crystal  symmetry  theory  maximum local magnetic moment [μB]  magnetization [T]  abs((N_↑ − N_↓)/(N_↑ + N_↓)) at E$_F$ [%]  FM stabilisation energy against the most favourable competing order [meV per magnetic atom]
Mn$_2$NaP$_2$  P-3m1, trigonal  r2SCAN meta-GGA  3.57  0.00  0.00  -265